Computed values

Compound, Symmetry, Functional, Result
Na₃BO₃, P-1, r²SCAN, unit-cell volume 163.8 Å³; number of formula units Z 2
Ca2TiGeO6, P4/mmm, GGA-PBE, unit-cell volume (10 atoms) 113.9 Å³; volume per atom 11.39 Å³